Computed values

r²SCAN predicts that MgV5H6 (space group C2/m) has a density of 4.49 g/cm³, an energy above competing phases of 53 meV/atom, a cohesive energy of 3.45 eV/atom and a states at Fermi level of 0.20 per eV per atom.

r²SCAN predicts that NaLaTi2O6 (space group Imm2) has a density of 5.10 g/cm³ and a cohesive energy of 6.46 eV/atom.

r2SCAN+rVV10 predicts that K2Mn4As3F (space group I-4m2) has a density of 4.08 g/cm³, an energy above competing phases of 36 meV/atom and a cohesive energy of 3.57 eV/atom.

GGA-PBE gives Ta4Cu3Al3Si2 (space group Amm2) a density of 10.12 g/cm³, a cohesive energy of 5.55 eV/atom and a states at Fermi level of 0.22 per eV per atom.

r2SCAN+rVV10 gives CaMn2As2 (space group P-3m1) a density of 4.69 g/cm³, an energy above competing phases of -162 meV/atom and a cohesive energy of 3.96 eV/atom.

r²SCAN gives ErGeNbO6 (space group P312) a density of 6.62 g/cm³ and an energy above competing phases of 90 meV/atom.

r2SCAN+D4 predicts that As3PO2S4 (space group P-1) has a density of 2.99 g/cm³ and an energy above competing phases of 142 meV/atom.

r2SCAN+rVV10 gives CsFeCrTe2 (space group I-4m2) a density of 5.54 g/cm³, a cohesive energy of 3.44 eV/atom and a states at Fermi level of 0.085 per eV per atom.

r2SCAN+rVV10 predicts that Bi2Se2S (space group Pnma) has a density of 7.33 g/cm³, an energy above competing phases of 13 meV/atom and a cohesive energy of 3.15 eV/atom.

r2SCAN+rVV10 predicts that Cs2ThBr6 (space group Fm-3m) has a density of 4.73 g/cm³, an energy above competing phases of -70 meV/atom and a cohesive energy of 3.96 eV/atom.

r2SCAN+U predicts that Tl3CoF6 (space group C2/m) has a density of 7.26 g/cm³ and an energy above competing phases of 41 meV/atom.

r²SCAN gives Ag2Cu2Ga6O9 (space group P21/m) a density of 6.82 g/cm³, an energy above competing phases of 48 meV/atom, a cohesive energy of 4.55 eV/atom and a states at Fermi level of 0.07 per eV per atom.

r2SCAN+rVV10 gives Ni2SBr2 (space group P63/mmc) a density of 5.33 g/cm³ and a cohesive energy of 3.78 eV/atom.

r2SCAN+U gives NiWO4 (space group I41md) a density of 7.82 g/cm³ and an energy above competing phases of 63 meV/atom.

r²SCAN predicts that GdRhC6 (space group P6/mmm) has a density of 5.91 g/cm³, an energy above competing phases of 27 meV/atom, a cohesive energy of 7.07 eV/atom and a states at Fermi level of 0.19 per eV per atom.

r²SCAN gives KBi(CO3)2 (space group C2/c) a density of 4.31 g/cm³, an energy above competing phases of -26 meV/atom and a cohesive energy of 5.14 eV/atom.

r²SCAN gives Ta2CoRu (space group Fm-3m) a density of 14.25 g/cm³, a cohesive energy of 6.97 eV/atom and a states at Fermi level of 0.66 per eV per atom.

r²SCAN gives PbTcO3 (space group Fd-3m) a density of 8.41 g/cm³, a cohesive energy of 5.00 eV/atom and a states at Fermi level of 0.20 per eV per atom.

r2SCAN+D4 gives NbI5 (space group P-1) a density of 5.05 g/cm³ and an energy above competing phases of -52 meV/atom. In experiments on NbI5 (monoclinic, P21/c), the density is 5.32 g/cm³ (298 K).

GGA-PBE gives UTa5Si3 (space group C222) a density of 13.39 g/cm³, an energy above competing phases of 56 meV/atom, a cohesive energy of 7.23 eV/atom and a states at Fermi level of 0.86 per eV per atom.

r²SCAN gives ScThN2 (space group R-3m) a density of 8.80 g/cm³, a cohesive energy of 6.68 eV/atom and a states at Fermi level of 0.272 per eV per atom.

r²SCAN gives ErPO4 (space group Cmcm) a density of 5.57 g/cm³ and an energy above competing phases of 106 meV/atom.

r²SCAN predicts that InAlS2 (space group C2/m) has a density of 3.23 g/cm³ and a cohesive energy of 3.89 eV/atom.

r2SCAN+rVV10 gives α-AlF3 a density of 3.35 g/cm³, an energy above competing phases of -3839 meV/atom and a cohesive energy of 5.51 eV/atom. Measurements on it find a density of 3.1 g/cm³ (trigonal) and a cohesive energy of 5.35 eV per atom (heats of formation).

r²SCAN gives CaAu2 (space group Imma) a density of 10.73 g/cm³, an energy above competing phases of -26 meV/atom, a cohesive energy of 3.74 eV/atom and a states at Fermi level of 0.30 per eV per atom.

r²SCAN predicts that YNiPtSnSi (space group P4/nmm) has a density of 8.99 g/cm³, a cohesive energy of 5.33 eV/atom and a states at Fermi level of 0.534 per eV per atom.

r²SCAN predicts that CaIr3Si2 (space group P6/mmm) has a density of 11.44 g/cm³, a cohesive energy of 6.31 eV/atom and a states at Fermi level of 0.32 per eV per atom.

GGA-PBEsol gives SiPt (space group Pmma) a density of 12.96 g/cm³, a mean distance to the nearest neighbour of 2.519 Å, a lattice constant a of 4.750 Å, a lattice constant b of 2.833 Å, a lattice constant c of 4.250 Å and a mean distance from the Si site to its 12 nearest neighbours of 2.748 Å. Experimentally, SiPt (orthorhombic, Pnma) has a density of 12.4 g/cm³ (298 K).

r²SCAN predicts that Sr3Lu2O5Cl2 (space group I4/mmm) has a density of 5.84 g/cm³, an energy above competing phases of 55 meV/atom and a cohesive energy of 5.86 eV/atom.

r²SCAN predicts that Y3Pt2 (space group R-3) has a density of 8.97 g/cm³, an energy above competing phases of 11 meV/atom, a cohesive energy of 5.87 eV/atom and a states at Fermi level of 1.13 per eV per atom.

r2SCAN+D4 predicts that GaSe6Br3 (space group C2/m) has a density of 3.83 g/cm³ and an energy above competing phases of 19 meV/atom.

DFT-LDA gives Cu2MgO4 (space group P-1) a density of 4.76 g/cm³.